- Ta<sub>4</sub>FeSi [P4/mcc]: DFT (r2SCAN) magnetic moment 0.00 μB/formula unit
- Tc<sub>2</sub>H [P-3m1]: r²SCAN+rVV10 total magnetization 0.00 μB per formula unit
- Cs<sub>2</sub>Mn<sub>2</sub>O(AsO<sub>4</sub>)<sub>2</sub> [R-3m]: r²SCAN+U total magnetic moment per formula unit 0.00 μ_B
- CoFe [Imma]: DFT-PBEsol magnetic moment 4.17 μB/formula unit
- Ti2Cd2B3 [Cmcm]: r²SCAN+rVV10 net moment per formula unit 0.00 μB
- Ir<sub>5</sub>Co<sub>7</sub> [P3m1]: DFT (r2SCAN) (remark: not the ground state) net moment per formula unit 15.48 μB
- Cs<sub>5</sub>Au<sub>7</sub>As<sub>4</sub> [P-3m1]: DFT (r2SCAN) net moment per formula unit 0.00 μB
- orthorhombic Fe<sub>7</sub>C<sub>3</sub> [Pnma]: vdW-DF3-opt2 net moment 11.5 μB/formula unit
- Cs<sub>2</sub>Fe<sub>2</sub>Zn<sub>4</sub>As<sub>5</sub> [I4/mmm]: DFT (r2SCAN) net magnetic moment 0.00 μB per formula unit
- Os<sub>3</sub>Ir<sub>2</sub>Cu<sub>3</sub> [R3m]: DFT (r2SCAN) total magnetization 0.00 μB per formula unit
- ZrGeTe [P4/nmm]: r²SCAN+rVV10 total spin moment 0.00 μB per formula unit
- BaSrPb [Pnma]: r²SCAN+rVV10 magnetic moment per formula unit 0.00 μB
- Fe<sub>3</sub>CoPtNi<sub>7</sub> [Pmmm]: rMS-RPBEl (remark: another spin order may be lower) magnetic moment per formula unit 16.01 μB
- TiNbO<sub>4</sub> [I-4m2]: DFT-PBEsol net magnetic moment 0.67 μB per formula unit
- SrRuNbO<sub>6</sub> [P-31m]: DFT (r2SCAN) magnetic moment 0.00 μB/formula unit
- TiAu2Zn [P4/mmm]: DFT (r2SCAN) net magnetic moment 1.09 μB/formula unit